First-principles data

* YCoGa4 (Pmma): r²SCAN Y 4d orbital occupancy per atom 2.2, barycentre of the filled part of the Y 4d band referenced to the Fermi energy -3.07 eV, Co 3d orbital occupancy per atom 8.0, barycentre of the filled part of the Co 3d band referenced to the Fermi energy -2.21 eV, Ga 4s orbital occupancy per atom 1.0, barycentre of the filled part of the Ga 4s band referenced to the Fermi energy -7.10 eV
* Hf₄N₂AsTe (P6̄m2), on the lattice of Hf4C2AsTe: GGA-PBEsol bulk resistivity at room temperature 37 μΩ·cm